First-principles data

crystal & space group & theory & result \\
\hline
calcium silver osmium oxide (Ca$_{2}$AgOsO$_{6}$) & R3, No. 146 & r2SCAN meta-GGA & conventional cell volume (hexagonal axes, 30 atoms) 402.0 Å³ \\
magnesium gold zinc germanide (MgAuZn$_{2}$Ge) & I4mm, No. 107 & PET-OMat-S (machine-learned potential) & volume of the unit cell 183.4 Å³; number of formula units Z 2 \\
cubic perovskite BaZrO$_{3}$ & - & OFR2 & volume of the unit cell 73.36 Å³; number of formula units Z 1 \\
Fe$_{5}$Pt$_{6}$Pd intermetallic & Cmmm, No. 65 & DFT (PBEsol) & volume of the conventional unit cell (24 atoms) 328.0 Å³; volume per atom 13.67 Å³ \\
MgAg$_{3}$ intermetallic & Imma, No. 74 & r2SCAN meta-GGA & volume of the unit cell (16 atoms) 281.0 Å³; volume per atom 17.56 Å³ \\
ruthenium cobalt silicide (RuCoSi$_{4}$) & R$\bar{3}$m, No. 166 & PET-OMat-S (machine-learned potential) & cell volume V (hexagonal axes) 252.9 Å³; number of atoms in the cell 18 \\
Re$_{3}$Al intermetallic & P6$_{3}$/mmc, No. 194 & r2SCAN meta-GGA & cell volume V (Z = 2) 117.1 Å³ \\
Ba$_{3}$SiS & Pm$\bar{3}$m, No. 221 & r2SCAN meta-GGA & volume of the unit cell (Z = 1) 209.3 Å³ \\
silver bromide (AgBr) & Cmcm, No. 63 & vdW-DF-cx & conventional cell volume 176.4 Å³; number of atoms in the cell 8 \\
Sn$_{3}$Pb$_{3}$Se$_{5}$Te & P3m1, No. 156 & r2SCAN meta-GGA & conventional cell volume 350.6 Å³; number of atoms in the cell 12 \\
Co2NbGe2 & I4/mmm & HISS+SOC & volume of the unit cell 132.7 Å³; number of formula units Z 2 \\
BaCaPdAg intermetallic & C2, No. 5 & HSE06 hybrid DFT & unit-cell volume 239.3 Å³; number of atoms in the cell 8 \\
cesium sodium indium chloride (Cs$_{2}$NaInCl$_{6}$) & Fm$\bar{3}$m, No. 225 & LAK & volume of the unit cell 1166 Å³; number of atoms in the cell 40 \\
BeZn3SeTeS2 & Pmm2 & DFT-LDA & unit-cell volume (Z = 1) 158.2 Å³ \\
HgBeTe2 & I-42d & r²SCAN+rVV10 & cell volume (Z = 4) 443.2 Å³ \\
Ba$_{2}$H$_{2}$O$_{2}$ClBr & P3m1, No. 156 & SevenNet-0 (machine-learned potential) & unit cell volume 191.0 Å³; number of atoms in the cell 8; volume per atom 23.87 Å³ \\
magnesium sulfide (MgS) & P6$_{3}$mc, No. 186 & DFT (PBEsol) & unit cell volume (Z = 4) 180.4 Å³ \\
calcium manganese fluoride (CaMnF$_{6}$) & R$\bar{3}$, No. 148 & DFT (PBEsol) & volume of the unit cell (hexagonal axes, Z = 3) 344.4 Å³ \\
Mg2ZnS2Se & Cmc21 & PET-MAD-S 1.6 (machine-learned potential) & conventional cell volume 546.3 Å³; number of formula units Z 4 \\
InBPSb & P3m1, No. 156 & RPBE & unit cell volume (4 atoms) 91.43 Å³; volume per atom 22.86 Å³ \\
barium bismuth niobium oxide (Ba$_{2}$BiNbO$_{6}$) & P4/mmm, No. 123 & MACE-MPA-0 (machine-learned potential) & unit cell volume 163.8 Å³; number of atoms in the cell 10 \\
Hf$_{4}$Pt$_{5}$Sn$_{6}$ intermetallic & I$\bar{4}$, No. 82 & DFT (PBE) & unit cell volume (30 atoms) 660.3 Å³ \\
AuHf4Te8 & P-3m1 & r2SCAN meta-GGA & unit cell volume 389.3 Å³; number of atoms in the cell 13 \\
Sr3PbH2 & Cmcm & r2SCAN meta-GGA & unit-cell volume 659.5 Å³; number of formula units Z 4; volume per atom 27.48 Å³ \\
K$_{2}$Li$_{2}$TeSe & Pmc2$_{1}$, No. 26 & DFT (PBEsol) & unit-cell volume 308.0 Å³; number of formula units Z 2; volume per atom 25.67 Å³ \\
TiMoN & I-4m2 & DFT (PBE) & volume of the unit cell (12 atoms) 144.8 Å³; volume per atom 12.06 Å³ \\
MgMnRu4Ga2 & P4/mmm & DFT (PBEsol) & unit cell volume (8 atoms) 107.3 Å³ \\
InGaAl2P4 & P-42m & DFT (PBEsol) & unit cell volume 171.7 Å³; number of formula units Z 1 \\
palladium platinum selenide (Pd$_{2}$PtSe) & Cmcm, No. 63 & r2SCAN meta-GGA & unit-cell volume (16 atoms) 273.3 Å³; volume per atom 17.08 Å³ \\
TiLi$_{2}$Al intermetallic & Fm$\bar{3}$m, No. 225 & BLYP & cell volume 245.9 Å³; number of atoms in the cell 16 \\
barium zirconium tin oxide (Ba$_{2}$ZrSnO$_{6}$) & R$\bar{3}$, No. 148 & MS-PBEl & volume of the conventional unit cell (hexagonal axes, 30 atoms) 441.8 Å³ \\
alpha-CsPbCl$_{3}$ & - & r²SCAN+D3(BJ) & unit cell volume (5 atoms) 178.5 Å³ \\